Calculated properties

Task: estimate the WC result for Sr4SSe3 (space group Cmmm, No. 65) (remark: doubtful).
Answer: electron effective mass 0.39 m₀

Task: estimate the r²SCAN result for rubidium technetium hydride (Rb3TcH8) (space group I-42m, No. 121).
Answer: electron effective mass 1.70 m₀